Computed values

Crystal	Symmetry	Method	Remark	Result
HfMn2Ge2	I4/mmm, #139	DFT (r2SCAN)	-	total magnetic moment 4.91 μB per formula unit
BaCaRh2O8	C2, #5	BLYP	another spin order may be lower	net magnetic moment 1.79 μB per formula unit
Co3Rh	Pm-3m	DFT (r2SCAN)	-	magnetic moment 6.90 μB per formula unit
CrZn8	I4/mmm, #139	DFT (PBEsol)	-	magnetic moment 3.26 μB per formula unit
Ga7Ti8RuF48	P-1, #2	r²SCAN+U	the magnetic order is undecided	total spin moment 7.00 μB/formula unit
YZn4Al4P8	P-3m1, #164	DFT (r2SCAN)	-	magnetic moment per formula unit 0.00 μB
Sn2SeS	Pmc21	DFT (PBE)	-	magnetic moment per formula unit 0.00 μB
Cs2NaVF6	R-3m, #166	DFT (r2SCAN)	-	total spin moment per formula unit 0.00 μB
Nb2SeI5	Cc, #9	r²SCAN+rVV10	-	total moment μ_tot 0.00 μB per formula unit
NbMnGe	P-62m, #189	DFT (PBEsol)	other calculations of this phase find no net moment	magnetic moment per formula unit 0.73 μB
Ni3Sn-type Mn3Sn	-	PBEsol+SOC	other calculations of this phase find no net moment	net moment per formula unit 9.71 μB
La2ZnO4	Cmce	r²SCANh	-	net magnetic moment 0.00 μB/formula unit